First-principles data

| compound | space group | theory | result |
|---|---|---|---|
| Ag3RuCl8 | C222, no. 21 | r2SCAN+rVV10 | mean Bader basin volume (Ag) 18.1 Å³; mean Bader basin volume (Ru) 12.5 Å³; mean Bader basin volume (Cl) 27.1 Å³ |
| Na3MoO3N | Pmn21, no. 31 | DFT (r2SCAN) | field gradient Vzz (Mo) 1.89 ×10²¹ V/m²; field gradient's asymmetry (Mo) 0.00; quadrupole coupling size (Mo) 1.01 MHz; highest NQR line (Mo) 0.302 MHz; field gradient Vzz (N) -2.19 ×10²¹ V/m²; field gradient's asymmetry (N) 0.18 |